With r2SCAN+DMFT at 600 K with a fixed double counting, paramagnetic, we obtain for tetragonal CaCoN (P42/mmc, tetragonal) (double counting: fixed, bands: r2scan, kelvin: 600) a paramagnetic DMFT band gap of 0.0 eV, a largest long-time local moment (z component, paramagnetic DMFT) of 0.84 Bohr magnetons and a max. local √⟨m_z²⟩ (DMFT) of 1.57 Bohr magnetons.

Calculations on Lu2Co15Ru2 (P63/mmc) with PBEsol+DMFT at 600 K with a fixed double counting, paramagnetic yield a paramagnetic DMFT band gap of 0.0 eV, a DFT+DMFT mass enhancement factor of 2.00, a coefficient of the T-linear electronic heat capacity per formula unit in DMFT of 237.1 mJ/(mol K²), a max. local √⟨m_z²⟩ (DMFT) of 1.61 Bohr magnetons and a largest long-time local moment (z component, paramagnetic DMFT) of 0.70 Bohr magnetons.

With PBEsol+DMFT at 600 K with a fixed double counting, paramagnetic, we obtain for FeCo3Al2 (P4/mmm) a paramagnetic DMFT band gap of 0.0 eV, a max. local √⟨m_z²⟩ (DMFT) of 2.77 Bohr magnetons and a largest long-time local moment (z component, paramagnetic DMFT) of 2.55 Bohr magnetons.

With PBEsol+DMFT at 600 K with a fixed double counting, paramagnetic, we obtain for rhombohedral C3OTi4 (R-3m, rhombohedral) a paramagnetic DMFT band gap of 0.0 eV, a DFT+DMFT mass enhancement factor of 1.14, a coefficient of the T-linear electronic heat capacity per formula unit in DMFT of 8.2 mJ/(mol K²), an equal-time local moment from DMFT of 1.514 Bohr magnetons and a DMFT local moment m_loc on long timescales of 0.09 Bohr magnetons.